Within PET-OMat-S (machine-learned potential), NiIn2O4 spinel is found to have a cell volume V of 741.5 Å³ and a number of formula units Z of 8.
S3 Sc2 (C2/m) was studied in PBEsol, where its cell volume equals 408.9 Å³, its number of atoms in the cell equals 20 and its volume per atom equals 20.45 Å³.
Ti1 W5 (Cmmm) was studied in r²SCAN+D4, where its unit cell volume equals 188.8 Å³ and its number of atoms in the cell equals 12.
Within r2SCAN, Al1 La1 P2 (Pnma) is found to have a conventional cell volume (Z = 4) of 364.5 Å³.
beta-La was studied in PET-MAD-S 1.6 (machine-learned potential), where its conventional cell volume equals 144.9 Å³ and its number of atoms in the cell equals 4.
Within r2SCAN, Cd1 Ge1 Li1 Na1 O4 (Pc) is found to have a unit cell volume (16 atoms) of 207.5 Å³.
Within r2SCAN, Al4 As4 Ga1 P1 (R3m) is found to have a conventional cell volume (hexagonal axes) of 671.1 Å³ and a number of formula units Z of 3.
Er1 Mg1 Pd1 (P-62m) was studied in r2SCAN, where its cell volume V (Z = 3) equals 188.8 Å³.